Calculated properties

According to CAM-B3LYP, SnAg2BeTe4 (I-4, no. 82) has a volume of the unit cell (16 atoms) of 492.6 Å³ and a volume per atom of 30.79 Å³.
According to DFT-r2SCAN, Mg3CuK4F12 (Im-3m, no. 229) has a volume of the unit cell (Z = 2) of 510.4 Å³ and a volume per atom of 12.76 Å³.
At the DFT-PBE level, Ni2RuCoGe4 (Pm, no. 6) shows a volume of the unit cell (8 atoms) of 113.0 Å³.
According to TPSS, AuMoTi2 (P4/mmm, no. 123) has a volume of the unit cell of 64.59 Å³, a number of formula units Z of 1 and a volume per atom of 16.15 Å³.